DFT results

PBEsol+D3(BJ) run on Janus SSeSn finished: unit cell volume = 67.59 Å³, number of formula units Z = 1
GGA-PBEsol run on ZnPbBiSb (space group Cc) finished: unit-cell volume = 540.5 Å³, number of formula units Z = 4